Computed values

Within DFT-HSE06, AuV (P4/nmm) is found to have a calculated band gap E_g of 0.00 eV.